Computed values

r²SCAN predicts that SrMgO$_{2}$ in Pnma, No. 62 has a G of 46.6 GPa, a Young's modulus of 113 GPa, a Poisson's coefficient ν of 0.22, a theoretical density of 4.33 g/cc, an inverse volume compressibility of 59.0 GPa and a universal elastic anisotropy (A$_{U}$) of 2.5.